With DFT (r2SCAN), we obtain for MgZn3S4 (space group Pm) (remark: signs depend on the cell's orientation) a piezoelectric strain coefficient (d11) of -3.4 pC/N, a piezoelectric strain coefficient (d12) of 1.8 pC/N, a piezoelectric strain coefficient (d13) of 2.1 pC/N, a piezoelectric strain coefficient (d15) of 0.0 pC/N, a piezoelectric strain coefficient (d24) of 3.4 pC/N and a piezoelectric strain coefficient (d26) of 5.8 pC/N. With r²SCAN+rVV10 and r²SCAN, we obtain for Cd2TeSe (space group P3m1) (remark: signs depend on the cell's orientation) a piezoelectric strain coefficient (d15) of 10.3 pC/N, a piezoelectric strain coefficient (d22) of -3.5 pC/N, a piezoelectric strain coefficient (d31) of 2.9 pC/N and a piezoelectric strain coefficient (d33) of -5.7 pC/N. Calculations on SrAg2GeSeS3 (space group P1) with DFT (r2SCAN) (remark: signs depend on the cell's orientation) yield a piezoelectric strain coefficient (d21) of 0.3 pC/N, a piezoelectric strain coefficient (d22) of -4.4 pC/N, a piezoelectric strain coefficient (d23) of 4.5 pC/N, a piezoelectric strain coefficient (d24) of -2.1 pC/N, a piezoelectric strain coefficient (d25) of -2.4 pC/N and a piezoelectric strain coefficient (d26) of 0.0 pC/N. With DFT (r2SCAN), we obtain for GaAl3N4 (space group P-43m) (remark: signs depend on the cell's orientation) a piezoelectric strain coefficient (d14) of 2.5 pC/N. Calculations on CuP3O9 (space group Cc) with r²SCAN and HSE06 (remark: signs depend on the cell's orientation) yield a piezoelectric strain coefficient (d11) of 1.3 pC/N, a piezoelectric strain coefficient (d12) of -0.9 pC/N, a piezoelectric strain coefficient (d13) of 0.5 pC/N, a piezoelectric strain coefficient (d15) of 0.0 pC/N, a piezoelectric strain coefficient (d24) of -1.6 pC/N and a piezoelectric strain coefficient (d26) of 0.9 pC/N. Calculations on CdBe4Te5 (space group I-4m2) with r²SCAN+rVV10 and r²SCAN (remark: signs depend on the cell's orientation) yield a piezoelectric strain coefficient (d15) of 1.7 pC/N and a piezoelectric strain coefficient (d31) of 1.5 pC/N. With r²SCAN+rVV10 and r²SCAN, we obtain for Ba2SnS4 (space group Ama2) (remark: signs depend on the cell's orientation) a piezoelectric strain coefficient (d15) of -25.2 pC/N, a piezoelectric strain coefficient (d24) of 6.0 pC/N, a piezoelectric strain coefficient (d31) of -9.3 pC/N, a piezoelectric strain coefficient (d32) of 0.9 pC/N and a piezoelectric strain coefficient (d33) of 6.6 pC/N. With DFT (r2SCAN), we obtain for stillwellite-type PrGeBO5 (space group P3_1) (remark: signs depend on the cell's orientation) a piezoelectric strain coefficient (d11) of 2.1 pC/N, a piezoelectric strain coefficient (d14) of 2.1 pC/N, a piezoelectric strain coefficient (d15) of -0.3 pC/N, a piezoelectric strain coefficient (d22) of 0.2 pC/N, a piezoelectric strain coefficient (d31) of 0.6 pC/N and a piezoelectric strain coefficient (d33) of -0.6 pC/N. With DFT (r2SCAN), we obtain for Bi7Ta3O18 (space group P1) (remark: signs depend on the cell's orientation) a piezoelectric strain coefficient (d11) of -0.3 pC/N, a piezoelectric strain coefficient (d12) of -2.0 pC/N, a piezoelectric strain coefficient (d13) of 0.7 pC/N, a piezoelectric strain coefficient (d14) of -7.5 pC/N, a piezoelectric strain coefficient (d15) of 18.8 pC/N and a piezoelectric strain coefficient (d16) of 13.9 pC/N. Calculations on LaBiO2S (space group P3m1) with DFT (r2SCAN) (remark: signs depend on the cell's orientation) yield a piezoelectric strain coefficient (d15) of -33.1 pC/N, a piezoelectric strain coefficient (d22) of 7.9 pC/N, a piezoelectric strain coefficient (d31) of -3.4 pC/N and a piezoelectric strain coefficient (d33) of 2.7 pC/N. With PBEsol+U, we obtain for Nb3O5 (space group Cc) (remark: signs depend on the cell's orientation) a piezoelectric strain coefficient (d31) of -0.1 pC/N, a piezoelectric strain coefficient (d32) of 1.8 pC/N, a piezoelectric strain coefficient (d33) of 0.1 pC/N and a piezoelectric strain coefficient (d35) of 4.8 pC/N. With DFT (r2SCAN), we obtain for CALYO (CaYAlO4) (space group I4mm) (remark: signs depend on the cell's orientation) a piezoelectric strain coefficient (d15) of 1.9 pC/N, a piezoelectric strain coefficient (d31) of 2.2 pC/N and a piezoelectric strain coefficient (d33) of -5.0 pC/N. Calculations on Bi2MgSnO6 (space group R3) with DFT (r2SCAN) (remark: signs depend on the cell's orientation) yield a piezoelectric strain coefficient (d11) of 0.9 pC/N, a piezoelectric strain coefficient (d14) of 12.0 pC/N, a piezoelectric strain coefficient (d15) of 106 pC/N, a piezoelectric strain coefficient (d22) of 42.3 pC/N, a piezoelectric strain coefficient (d31) of 6.7 pC/N and a piezoelectric strain coefficient (d33) of 14.6 pC/N.